With r2SCAN+rVV10, we obtain for monoclinic sodium bismuth oxide (NaBiO2) (C2/c, No. 15) a net magnetization of 0.00 μB per atom.

With r2SCAN, we obtain for monoclinic lithium barium plutonium oxide (LiBaPuO5) (C2/c, No. 15) a net magnetization of 0.00 μB per atom.

Calculations on cubic nickel aluminum silicide (Ni9Al4Si12) (F-43m, No. 216) with r2SCAN yield a net magnetization of 0.00 μB per atom.

With PBE+U, we obtain for heazlewoodite (nickel subsulphide) a net magnetization of 0.22 μB per atom.

With r2SCAN, we obtain for Ba3Si4C6 (P6/mmm) a net magnetization of 0.00 μB per atom.

Calculations on orthorhombic DyNiAl2 intermetallic (Cmcm, No. 63) with r2SCAN (remark: 4f moments left out) yield a net magnetization of 0.00 μB per atom.

With r2SCAN+rVV10, we obtain for triclinic nickel iridium sulfide (Ni2Ir2S5) (P-1, No. 2) a net magnetization of 0.00 μB per atom.

With r2SCAN+U+rVV10, we obtain for cubic rubidium lead nickel chloride (Rb2PbNiCl6) (Fm-3m, No. 225) a net magnetization of 0.00 μB per atom.

Calculations on orthorhombic La5Sc intermetallic (Cmmm, No. 65) with r2SCAN yield a net magnetization of 0.17 μB per atom.

Calculations on trigonal zirconium osmium iridium antimonide (Zr2OsIrSb) (P3m1, No. 156) with r2SCAN yield a net magnetization of 0.00 μB per atom.

Calculations on triclinic rubidium nickel oxide (Rb5Ni2O4) (P-1, No. 2) with r2SCAN yield a net magnetization of 0.27 μB per atom.

Calculations on tetragonal V2MoMn3 intermetallic (P4/mmm, No. 123) with r2SCAN yield a net magnetization of 0.34 μB per atom.

Calculations on tetragonal Fe3Ni intermetallic (P4/mmm, No. 123) with r2SCAN yield a net magnetization of 2.32 μB per atom.

Calculations on Mn2Pd6B (Fm-3m) with r2SCAN yield a net magnetization of 1.04 μB per atom.

With r2SCAN+rVV10, we obtain for trigonal beryllium manganese telluride (BeMn3Te4) (P3m1, No. 156) (lattice fixed to that of BeCd3Te4) a net magnetization of 1.88 μB per atom.

With r2SCAN+U, we obtain for tetragonal copper molybdenum oxide (Cu2MoO4) (I4_1/amd, No. 141) a net magnetization of 0.00 μB per atom.

Calculations on cubic praseodymium ruthenium germanide (Pr3Ru4Ge13) (Pm-3n, No. 223) with r2SCAN (remark: 4f moments left out) yield a net magnetization of 0.00 μB per atom.

With r2SCAN+rVV10, we obtain for monoclinic AuS5SbTa (C2/m, No. 12) a net magnetization of 0.00 μB per atom.

Calculations on triclinic magnesium titanium nitride (Mg4TiN4) (P-1, No. 2) with r2SCANh yield a net magnetization of 0.00 μB per atom.

With r2SCAN+rVV10, we obtain for tetragonal CrCu2Pd intermetallic (P4/mmm, No. 123) a net magnetization of 1.05 μB per atom.

With r2SCAN, we obtain for trigonal calcium silver copper fluoride (CaAgCuF6) (P-31c, No. 163) a net magnetization of 0.00 μB per atom.

Calculations on Cs2NaLiMn2Te4 (C222) with PBEsol+U (remark: not the ground state) yield a net magnetization of 1.00 μB per atom.

Calculations on tetragonal calcium copper fluoride (CaCu2F12) (P-4m2, No. 115) with r2SCAN+rVV10 yield a net magnetization of 0.00 μB per atom.

Calculations on brownmillerite dicalcium ferrite with RPBE (remark: in its own antiferromagnetic order) yield a net magnetization of 0.00 μB per atom.

Calculations on monoclinic Nb2S4Se2W (Cm, No. 8) with r2SCAN+rVV10 yield a net magnetization of 0.00 μB per atom.

Calculations on Li5NiMn2O8 (C2/m) with r2SCAN+U yield a net magnetization of 0.44 μB per atom.

With r2SCAN+rVV10, we obtain for hexagonal AsTa3Te3 (P6_3/m, No. 176) a net magnetization of 0.00 μB per atom.

Calculations on monoclinic Ta5V5Ga6 intermetallic (Pm, No. 6) with r2SCAN yield a net magnetization of 0.00 μB per atom.

With SCAN, we obtain for monoclinic titanium tantalum selenide (TiTa2Se4) (C2/m, No. 12) a net magnetization of 0.20 μB per atom.

Calculations on tetragonal chromium titanium oxide (CrTiO4) (I4_1/a, No. 88) with r2SCAN+U yield a net magnetization of 0.33 μB per atom.

Calculations on tetragonal Ta4VMn5 intermetallic (P4/mmm, No. 123) with r2SCAN yield a net magnetization of 0.16 μB per atom.

With vdW-DF-cx, we obtain for rhombohedral O3SbTi (R3m, No. 160) a net magnetization of 0.20 μB per atom.